With r²SCAN with HSE06 band edges, we obtain for interstitial Ta in 4H-SiC [P63mc] a transition level (5+/4+) above E<sub>v</sub> of 0.04 eV, a transition level (5+/4+) below E<sub>c</sub> of 3.10 eV, a transition level (4+/3+) above E<sub>v</sub> of 0.37 eV, a transition level (4+/3+) below E<sub>c</sub> of 2.77 eV, a triple donor level (3+/2+) above E<sub>v</sub> of 1.15 eV and a triple donor level (3+/2+) below E<sub>c</sub> of 1.99 eV.
Calculations on MgFeBr<sub>4</sub> [C2/m] with r²SCAN+U+rVV10 yield an iron site moment of 3.65 μ_B.
Calculations on In5SnBi2 [Pbam] with r²SCAN+rVV10 yield an average Bader volume of In of 26.1 Å^3, an average Bader volume of Sn of 27.8 Å^3 and an average Bader volume of Bi of 31.6 Å^3.
With r²SCAN+rVV10, we obtain for FrK<sub>3</sub>I<sub>4</sub> [P2/c] an average Bader volume of Fr of 45.5 Å^3, an average Bader volume of K of 23.8 Å^3 and an average Bader volume of I of 64.0 Å^3.
With r2SCAN, we obtain for Al<sub>3</sub>B<sub>3</sub>P<sub>4</sub>As<sub>2</sub> [P3m1] a ΔE<sub>f</sub> of -0.25 eV/atom.
With r2SCAN, we obtain for YbPtIn<sub>2</sub> [Cmcm] an Im ε<sub>inter</sub> at ħω = 3 eV of 14 and an Im ε<sub>inter</sub> at ħω = 5 eV of 5.0.
Calculations on BiTeSe<sub>4</sub> (011) [P2/m] with optB86b-vdW yield a γ<sub>surf</sub> of 0.36 J/m^2.
Calculations on antiperovskite Sr<sub>3</sub>PbO [Pm-3m] ((110)-plane biaxial strain: -1%) with AM05 yield a lowest ω<sub>opt</sub>(Γ) (< 0 if imaginary) of 70.05 1/cm.
Calculations on electrons in KSrAsO4·8H2O [I41md] with HSE06 with spin–orbit coupling yield a maximum S²σ/τ at 300 K of 3.0 ×10¹⁰ W/(m K² s), a maximum S²σ/τ at 600 K of 8.5 ×10¹⁰ W/(m K² s) and a maximum S²σ/τ at 900 K of 15 ×10¹⁰ W/(m K² s).
With HSE06 with spin–orbit coupling, we obtain for electrons in As2TeSe2 [C2/m] a thermopower at 300 K for a doping level of 1e+18 cm⁻³ of -404 uV/K, a thermopower at 300 K for a doping level of 1e+19 cm⁻³ of -210 uV/K, a thermopower at 300 K for a doping level of 1e+20 cm⁻³ of -60 uV/K and a thermopower at 300 K for a doping level of 1e+21 cm⁻³ of -37 uV/K.
With r2SCAN, we obtain for Nd<sub>3</sub>BeCrS<sub>7</sub> [P6<sub>3</sub>] (at 600 kelvin) a phononic part of the thermal conductivity of 1.4 W/(m·K), an isotope-pure lattice thermal conductivity (LTC) of 1.4 W/(m·K), a lattice thermal conductivity at a grain size of 100 nm of 1.1 W/(m·K), a lattice heat diffusivity of 0.73 mm²/s, a C<sub>V</sub> of 1.87 MJ/(m³ K) and a heat-capacity-weighted anharmonic phonon linewidth as a percentage of frequency of 3.4.
With MS2, we obtain for CO<sub>2</sub>-I (0.5 GPa) a theoretical VBM–CBM gap of 7.32 eV.
Calculations on Y<sub>3</sub>Ga [Immm] with r2SCAN yield an absorption cross section per unit volume of a small sphere in water from 400 to 700 nm of 17 μm²/μm³ and an absorption cross section per unit volume of a small sphere in water from 700 to 1350 nm of 6.6 μm²/μm³.
Calculations on bilayer Hf2PTe2 with r²SCAN+rVV10 yield a normal stiffness of 49.9 GPa/nm, an interlayer shear force constant per unit area of 17.3 GPa/nm and a van der Waals gap (nucleus to nucleus) of 3.35 Å.
Calculations on Y<sub>7</sub>Pd<sub>2</sub>Se<sub>2</sub> [Imm2] with r2SCAN yield a maximum ρλ over the transport axes of 96.4 ×10⁻¹⁶ Ω m² and a spin polarisation of the current of 40 %.
Calculations on La2Pd4GaGe3 [P-4m2] with r2SCAN yield a modulus of rigidity (G) of 34.9 GPa, an elastic modulus (E) of 95.1 GPa, a Poisson coefficient of 0.36, a ρ<sub>calc</sub> of 8.46 g/cm³, a hydrostatic bulk modulus of 115 GPa and a universal anisotropic index of 1.1.
With GW (G0W0 from r²SCAN), we obtain for a substitutional arsenic impurity at the oxygen site (site 4 of 4) in BaH<sub>2</sub>I<sub>2</sub>O<sub>7</sub> [C2/c] (substitution level 1/14) (remark: doubtful) a theoretical maximum bandgap in the neighbourhood of the Fermi energy of 2.010 eV.
Calculations on C<sub>8</sub>H<sub>4</sub>N<sub>2</sub> [P2<sub>1</sub>/c] (1.5 GPa) with SCAN0 yield a theoretical min. direct gap of 4.918 eV.
With r²SCAN+U, we obtain for NaYPuCl6 [P-31c] a total magnetic moment per atom of 0.67 μ_B/atom.
Calculations on LiHC<sub>2</sub>O<sub>2</sub> [P-1] with r2SCAN yield a one-dimensional rms displacement of Li atoms at 0 K of 0.085 Å, a one-dimensional rms displacement of H atoms at 0 K of 0.146 Å, a one-dimensional rms displacement of C atoms at 0 K of 0.061 Å and a one-dimensional rms displacement of O atoms at 0 K of 0.067 Å.
With HSE06, we obtain for PbLu<sub>2</sub>F<sub>8</sub> [C2/m] a theoretical smallest direct band-gap energy E<sub>g</sub>,dir of 7.47 eV, a theoretical band-gap energy (incl. SOC) of 6.69 eV and a theoretical lowest direct energy gap with spin–orbit effects of 6.77 eV.
Calculations on NiSeO2 [P1] (at 600 K) with r²SCAN+U yield an upper cut-off frequency enclosing 50% of the integrated spectral thermal conductivity κ(ω) of 44 1/cm and an upper cut-off frequency enclosing 90% of the integrated spectral thermal conductivity κ(ω) of 132 1/cm.
With r2SCAN, we obtain for CaPdGa [Pnma] a d<sub>NN</sub>(Pd–Ga) of 2.60 Å and a d<sub>NN</sub>(Ca–Pd) of 3.00 Å.
With PET-OMat-S (machine-learned potential), we obtain for Li<sub>2</sub>HgSiTe<sub>4</sub> [I-42m] an average volume per atom of 31.2 A^3/atom.